HSE06 hybrid DFT predicts that Ca4AsCl5 (C2/m) has a calculated minimum vertical gap between the valence and conduction bands of 2.58 eV and a calculated band gap including spin-orbit coupling of 2.55 eV. HSE06 hybrid DFT predicts that KAuS3 (C2/c) has a calculated minimum vertical gap between the valence and conduction bands of 2.88 eV, a calculated band gap including spin-orbit coupling of 2.70 eV and a calculated lowest direct energy gap with spin–orbit effects of 2.84 eV. HSE06 hybrid DFT predicts that AlMo2O6 (P42/mnm) has a calculated minimum vertical gap between the valence and conduction bands of 1.10 eV and a ρ of 5.76 g cm⁻³. HSE06 hybrid DFT gives Rb2N2Se (C2/c) a calculated minimum vertical gap between the valence and conduction bands of 2.65 eV and a calculated band gap including spin-orbit coupling of 2.44 eV.